crystal; space group; case; functional; remark; result
TiSi4C5; P3m1; -; GFN1-xTB (tight binding); -; bulk modulus B_0 192 GPa
4H-SiC; -; complex of O substituting for C and O substituting for C (O_{C}–O_{C}); HSE06 hybrid DFT; -; "transition level (0/2+) above E_v 2.36 eV; transition level (0/2+) below E_c 0.78 eV; acceptor level (-/0) above E_v 3.07 eV; acceptor level (-/0) below E_c 0.07 eV"
hexagonal MnNiGe; -; -; r2SCAN meta-GGA; metallic, and in good metals electrons carry most of the heat; "K/G 2.06; P-wave velocity V_P 5.36 km s⁻¹; shear sound velocity 2.91 km s⁻¹; Debye-averaged speed of sound 3.24 km s⁻¹; Debye temperature θ_D 410 K; κ_L,min 1.1 W/m·K"
Hf3RhGe3; C2/m; -; r2SCAN meta-GGA; -; enthalpy of formation -0.76 eV per atom
hexagonal YGaO3; P63cm; -; r2SCAN meta-GGA; -; "max. thickness-shear k² 0.0 %; highest transverse thin-film piezoelectric coefficient e_31,f 0.06 C/m2; energy harvesting figure of merit in the optimum orientation 0 GPa"
Sc4IrAl12; Im-3m; -; r2SCAN meta-GGA; -; "average Bader volume per Sc atom 12.0 Å^3; average Bader volume per Ir atom 37.9 Å^3; average Bader volume per Al atom 17.3 Å^3"
CrCoNiRh; Pmmm; -; r2SCAN meta-GGA; -; "ε′(633 nm) -6.3; dielectric loss factor ε″ at 633 nm wavelength 47"
Mg4Zn3O7; R3m; -4.5% (11-20) biaxial strain; rigid-ion Morse (force field); -; mean atomic volume 8.8 A^3/atom
CaAgSCl; R-3m; -; PET-OMat-S+D3(BJ) (machine-learned potential); -; "elastic stiffness coefficient c44 15.69 GPa; ν_H 0.290; v_L (polycrystal) 3.715 km s⁻¹; polycrystalline transverse sound velocity 2.021 km s⁻¹; Debye temperature derived from elastic moduli 237.2 K"
AuTeSe; P3m1; -; r2SCAN+rVV10; -; "ε″ (interband, 3 eV) 4.5; ε″ (interband, 5 eV) 3.7"
BaPb2F6; Immm; at 10 gigapascals; HSE06+BSE; -; "binding energy of the lowest Q = 0 exciton 0.996 eV; lowest optically allowed excitonic transition energy 5.228 eV; index of refraction n at a wavelength of 589 nm accounting for electron-hole attraction 1.915"
FeCr2IrO8; Cmmm; -; r2SCAN+U; -; "modulus of elasticity in shear 96.1 GPa; E-modulus 252 GPa; Poisson ratio (ν) 0.31; ρ 6.62 g cm⁻³; bulk modulus B 218 GPa; universal elastic anisotropy index 2.3"
Mn4CuPdNi2; Cmmm; at 10 gigapascals; PBEsol+DMFT; -; "largest local d moment surviving at long times in the paramagnet 2.651 μB; largest unscreened (instantaneous) d-shell local moment 3.075 μB"
InTeI; P21/c; -; r2SCAN+rVV10 and r2SCAN; -; "position of the strongest infrared absorption band 150 cm^-1; integrated intensity of the strongest infrared absorption band 92.9 km/mol; sum of IR intensities 272 km/mol; highest polar LO phonon frequency 199 cm^-1"
Zn5NiO6; C2/m; shear strain of +1.5% between the [100] and [010] directions; rigid-ion Morse (force field); -; lowest Γ-point phonon frequency excluding acoustic modes (imaginary reported as negative) 154.0 cm^-1
Zr4SnC2Sb; Amm2; -; r2SCAN meta-GGA; -; computed energy gap 0.00 eV
Bi3PoCl7; P3m1; -; r2SCAN+rVV10 shifted to the HSE06 gap; -; "static refractive index n(0) 2.32; high-frequency dielectric constant 5.38; n at 589 nm 2.50; Δn(λ → ∞) 0.050; birefringence at 589 nm 0.071; Abbe number 9.1"
NbNi4Al5; P4/mmm; -; r2SCAN meta-GGA; -; "partial DOS of Nb 4d states at E_F per eV and Nb atom 0.66; partial DOS of Ni 3d states at E_F per eV and Ni atom 0.41; partial DOS of Al 3p states at E_F per eV and Al atom 0.19"
Y3Pt2Al9; Immm; -; r2SCAN meta-GGA; -; "stiffness matrix element C44 73.8 GPa; stiffness matrix element C55 91.6 GPa; stiffness matrix element C66 56.8 GPa"
Im-3m Na(110) on P-3m1 CaMg2Bi2(0001); -; -; r2SCAN+rVV10; this method failed a lab check: work of separation; work of interfacial separation 0.557 J/m2
Li2Nb2OsIrGa2; P-4m2; -; r2SCAN meta-GGA; -; "ε″ (interband, 3 eV) 17; ε″ (interband, 5 eV) 21"
TiTa4Fe5; P4/mmm; -; r2SCAN meta-GGA; -; "shortest Ta–Fe bond length 2.62 Å; shortest Ti–Fe bond length 2.62 Å"
Ca2Zn3Al; Fmmm; -; r2SCAN meta-GGA; -; enthalpy of formation -0.29 eV per atom
β-W-type Nb3In; -; -; r2SCAN meta-GGA; -; "Nb 4d PDOS per atom integrated over occupied states 4.3; niobium 4d band centre (filled states only, Fermi level at zero) -1.75 eV; In 5s PDOS per atom integrated over occupied states 1.0; indium 5s band centre (filled states only, Fermi level at zero) -6.51 eV; In 5p PDOS per atom integrated over occupied states 2.3; indium 5p band centre (filled states only, Fermi level at zero) -2.61 eV"